Simulation summary

Within DFT-HSE06, tetragonal ordered ZnSn$_{0.5}$Ge$_{0.5}$As$_{2}$ in No. 82 is found to have a computed band gap of 0.88 eV.
monoclinic U$_{2}$NpN$_{6}$ in No. 12 was studied in DFT-HSE06, where its computed band gap equals 1.02 eV.
Within DFT-r2SCAN, trigonal Sr$_{3}$MgFe$_{2}$O$_{9}$ in No. 164 (in the Ba$_{3}$MgFe$_{2}$O$_{9}$ lattice) is found to have a largest atomic spin magnetic moment of 2.551 μ_B.
monoclinic RbZrP$_{2}$Se$_{7}$ in No. 5 was studied in r²SCAN+rVV10, where its computed band gap equals 0.00 eV.
orthorhombic La$_{2}$CuIn$_{3}$ in No. 25 was studied in DFT-r2SCAN, where its modulus of rigidity (G) equals 34.9 GPa, its E-modulus equals 87.6 GPa, its Poisson ratio equals 0.25, its calculated density equals 7.09 g/cm^3, its modulus of hydrostatic compression equals 56.0 GPa and its A$_{U}$ equals 0.70.
Within DFT-r2SCAN, double perovskite LiNd$_{2}$OsO$_{6}$ is found to have a modulus of rigidity (G) of 60.4 GPa, an E-modulus of 156 GPa, a Poisson ratio of 0.29, a calculated density of 7.96 g/cm^3, a modulus of hydrostatic compression of 122 GPa and an A$_{U}$ of 0.50.
monoclinic K$_{2}$TlBSe$_{3}$ in No. 11 was studied in r²SCAN+rVV10, where its electric field gradient V$_{zz}$ at B equals 2.29 ×10²¹ V/m², its EFG asymmetry (B) equals 0.03, its magnitude of the B quadrupole coupling constant equals 2.25 MHz and its highest ν$_{NQR}$(B) equals 1.13 MHz.
Within DFT-r2SCAN, Ta2O5 in C2/m is found to have a band gap E$_{g}$ neglecting spin-orbit coupling (r2SCAN) of 2.83 eV. In experiments on Ta2O5 (phase not stated), the band gap is 4.2 eV (300 K).
monoclinic CuMg$_{2}$O$_{3}$ in No. 12 was studied in DFT-r2SCAN, where its ω$_{max}$ equals 681 cm-1, its mean phonon frequency equals 358 cm-1, its Debye characteristic temperature from the first moment of the phonon spectrum equals 688 K, its widest gap in the phonon density of states equals 0 cm-1, its phonon zero-point energy E$_{ZP}$ equals 66.7 meV atom⁻¹ and its c$_{v}$ at 298 K equals 0.721 J/(g K).
Within HSE06+SOC, In0.9375Al0.0625As0.5P0.5/In0.4375Ga0.5625As0.5625P0.4375 on InP(001) is found to have a CBM of the second layer relative to the first layer of 0.071 eV, a VBM of the first layer relative to the second layer of -0.099 eV, a computed E$_{g}$(first layer) of 0.972 eV and a computed E$_{g}$(second layer) of 0.944 eV.
a-Ge$_{5}$Se$_{24}$S$_{71}$ was studied in r²SCAN+rVV10 (remark: a learned potential made the glass), where its mass density (ρ) equals 2.647 g/cm^3, its E-modulus equals 10.436 GPa, its mean coordination number equals 2.097, its mean nearest-neighbour bond distance equals 2.161 Å and its energy of formation equals 0.042 eV/atom.
orthorhombic potassium oxopentachlororhenate(V) in No. 62 was studied in DFT-HSE06, where its computed band gap equals 2.27 eV.
Within DFT-r2SCAN, Cd2Si2PAs3 in P1 is found to have an a of 5.843 Å, a b lattice parameter of 5.883 Å, a unit-cell parameter c of 6.790 Å, a calculated density of 4.795 g/cm^3 and a mean distance to the closest neighbouring atom of 2.378 Å.
Within DFT-r2SCAN, tetragonal RuGe$_{2}$ in No. 140 is found to have a volume per atom of 15.5 Å³ per atom.
tetragonal HfRuGa$_{5}$ in No. 123 was studied in DFT-r2SCAN, where its shortest Ru–Ga bond length equals 2.49 Å, its Ga–Ga nearest-neighbor distance equals 2.71 Å and its shortest Hf–Ga bond length equals 2.88 Å.
Within DFT-r2SCAN, the TaGe$_{2}$–BAs (110) interface is found to have an interface energy of 1.47 J/m2.
orthorhombic zinc diphosphide in No. 44 was studied in DFT-r2SCAN, where its formation enthalpy equals -0.22 eV/atom. As measured, ZnP2 (tetragonal, P41212) has a formation enthalpy of -101.7 kJ/mol, or -0.3513 eV/atom (298 K).
Within DFT-r2SCAN, tetragonal Nb$_{4}$VMo$_{5}$ in No. 123 is found to have a C$_{11}$ of 390 GPa, a C$_{12}$ of 145 GPa, a C$_{13}$ of 148 GPa, a C$_{33}$ of 395 GPa, a C$_{44}$ of 47.0 GPa and a C$_{66}$ of 50.0 GPa.
Within r²SCAN+SOC, B2 MnZn is found to have an orbital moment per Mn atom (M ∥ a) of 0.002 μ_B.
Within DFT-PBEsol, hexagonal titanium monoselenide in No. 187 (in the ZrSe lattice) is found to have a mean distance to the closest neighbouring atom of 2.721 Å and a mean distance between the titanium site and the 6 closest atoms of 2.721 Å.
tetragonal Y$_{3}$NiAg$_{2}$ in No. 123 was studied in MACE-MPA-0 (machine-learned potential), where its wavenumber of the lowest-lying optical phonon at the Brillouin zone centre (negative if imaginary) equals 53.06 cm-1.
a-Hf$_{0.64}$Sc$_{0.28}$Al$_{0.08}$O$_{1.279}$N$_{0.361}$ was studied in r²SCAN+rVV10 (remark: a learned potential made the glass), where its vibrational specific heat (harmonic, T = 500 K) equals 0.379 J/(g K) and its vibrational specific heat (harmonic, T = 600 K) equals 0.392 J/(g K).
cubic W$_{2}$MoRu in No. 225 was studied in PET-OMAD-S (machine-learned potential), where its wavenumber of the lowest-lying optical phonon at the Brillouin zone centre (negative if imaginary) equals 94.96 cm-1.
Within r²SCAN+rVV10, V2Te3 in C2/m is found to have a max. atomic-sphere spin moment m$_{s}$ of 2.19 μ_B.